Computed values

Nb2TaMo3 (Cmm2, #35) / vdW-DF3-opt1 / unit cell volume 198.0 Å³ / number of formula units Z 2
MgZnSn2Sb4 (I-4, #82) / DFT (PBEsol) / unit cell volume 1566 Å³ / number of formula units Z 6
Y4AgGa3 (P4/mmm, #123) / r2SCAN meta-GGA / unit cell volume (Z = 1) 184.6 Å³ / volume per atom 23.08 Å³
BiAs6 (C2/m, #12) / DFT (PBEsol) / unit cell volume 299.4 Å³ / number of atoms in the cell 14 / volume per atom 21.38 Å³
TaTi2C3 (P-6m2, #187) / SevenNet-l3i5 (machine-learned potential) / unit cell volume 149.9 Å³ / number of atoms in the cell 12 / volume per atom 12.49 Å³
Pb3O2(CO3) (Pnma, #62) / r2SCAN+rVV10 / unit cell volume 592.9 Å³ / number of atoms in the cell 36
KSbF6 (R-3, #148) / optB88-vdW / unit cell volume (hexagonal axes) 351.9 Å³ / number of atoms in the cell 24
CrSb2 (Pnn2, #34) / PET-OMat-S (machine-learned potential) / unit cell volume 142.2 Å³ / number of atoms in the cell 6 / volume per atom 23.70 Å³
HfGeO4 (I41/a) / HSEsol / unit cell volume 241.9 Å³ / number of formula units Z 4
BN (F-43m, #216) / RPBE / unit cell volume (Z = 4) 48.06 Å³ / volume per atom 6.008 Å³
AmOCl (P4/nmm) / r2SCAN meta-GGA / unit cell volume (Z = 2) 109.5 Å³
YLu2ScO6 (R3) / r2SCAN meta-GGA / unit cell volume (hexagonal axes) 427.8 Å³ / number of formula units Z 3
lonsdaleite (C) (P63/mmc, #194) / r2SCAN meta-GGA / unit cell volume 22.68 Å³ / number of atoms in the cell 4 / volume per atom 5.670 Å³
FeSbS (P21/c) / rev-vdW-DF2 / unit cell volume 198.1 Å³ / number of formula units Z 4
ordered Ba0.5Sr0.5ZrS3 (Pmc21, #26) / r2SCANh / unit cell volume 487.8 Å³ / number of atoms in the cell 20
TaCo2As3 (P-6m2) / r2SCAN+rVV10 / unit cell volume 88.20 Å³ / number of formula units Z 1